Formula & Symmetry & Case & Functional & Remark & Surface energy γ [J m-2] \\
\hline
rhombohedral BaLaNbVO$_{6}$(2-1-16) slab & R-3, No. 148 & - & r²SCAN & - & 1.36 \\
rhombohedral BiSbAsTe$_{3}$SI(11-20) slab & R3m, No. 160 & - & r2SCAN+rVV10 & - & 0.43 \\
Cu4Al3 & Cmcm & (110) surface & r²SCAN & - & 1.32 \\
rhombohedral Na$_{6}$Cd$_{2}$O$_{2}$(O$_{2}$)$_{3}$(0001) slab & R3m, No. 160 & - & r²SCAN & - & 0.74 \\
rhombohedral ScTiN$_{2}$(10-14) slab & R-3m, No. 166 & ScTiN$_{2}$-terminated, with ScTiN$_{2}$ beneath & r²SCAN & - & 1.41 \\
rhombohedral TaNbO$_{2}$(01-12) slab & R-3m, No. 166 & - & r²SCAN & - & 1.74 \\
MgSnN2 & Pna21 & (320) surface & r²SCAN & may be polar & 1.88 \\
cubic MgFeRhPt(110) slab & F-43m, No. 216 & 8.6 Å thick film & GGA-PBEsol & - & 1.70 \\
monoclinic Mg$_{2}$HgZnSb$_{4}$(010) slab & Pc, No. 7 & - & r²SCAN & - & 0.34 \\
monoclinic Co$_{6}$Al$_{19}$(20-1) slab & C2/m, No. 12 & nonmagnetic calculation & r²SCAN & - & 1.41 \\
orthorhombic Rb$_{2}$VO(P$_{2}$O$_{7}$) & P2$_{1}$2$_{1}$2$_{1}$, No. 19 & (110) face, O-terminated, with RbO beneath & r2SCAN+U & - & 0.45 \\
tetragonal Ti$_{5}$In$_{4}$Al(110) slab & P4/mmm, No. 123 & 8.3 Å thick film & r2SCAN+rVV10 & doubtful: it includes the strain energy of another functional's geometry & 1.65 \\
trigonal CsHgBiF$_{6}$(11-20) slab & P312, No. 149 & 12.5 Å thick film & HSE12+SOC & doubtful: it includes the strain energy of another functional's geometry & 0.10 \\
orthorhombic ZnBeO$_{2}$(110) slab & Pna2$_{1}$, No. 33 & - & r²SCAN & - & 1.31 \\
rhombohedral Y$_{4}$Cd$_{3}$In(0001) slab & R-3m, No. 166 & - & r²SCAN & - & 1.15 \\
SrCeGd11Cu3O24 & P1 & (10-1) surface & r²SCAN & may be polar & 1.08 \\